Simulation summary

With DFT (PBEsol), we obtain for Mo2RhCo [P4/mmm] a ΔE_f of -0.08 eV/atom.
Calculations on TiTa3C2P2 [P3m1] with vdW-DF-cx yield a ΔE_f of -0.97 eV/atom.
Calculations on LaScSe2 [R3m] with PET-MAD-S 1.6 (machine-learned potential) yield a ΔE_f of -1.98 eV/atom.
With r2SCAN meta-GGA, we obtain for MgPd₃Sb₈ [R-3] a ΔE_f of -0.23 eV/atom.
With mBEEF, we obtain for Hf₄Fe₃Pt [Pmmm] (remark: doubtful: it includes the strain energy of another functional's geometry) a ΔE_f of -0.54 eV/atom.
Calculations on Ba₃Pd₂Ga₉ [Immm] with r2SCAN meta-GGA yield a ΔE_f of -0.52 eV/atom.
Calculations on NbFe₃Te₄ [P-43m] with r2SCAN meta-GGA yield a ΔE_f of -0.20 eV/atom.
Calculations on Rb₂Bi₂NpS₆ [C2/m] with r2SCAN+rVV10 yield a ΔE_f of -1.20 eV/atom.
With r2SCAN meta-GGA, we obtain for Sc₆Zr₂O [C2/m] a ΔE_f of -0.66 eV/atom.
Calculations on Tl₅PaTe₅ [C2/m] with r2SCAN+rVV10 yield a ΔE_f of -0.48 eV/atom.
Calculations on Au₆SnSb [Fm-3m] with DFT (PBEsol) yield a ΔE_f of 0.01 eV/atom.
With r2SCAN meta-GGA, we obtain for BaLa₂Se₃ [P-3m1] a ΔE_f of -2.29 eV/atom.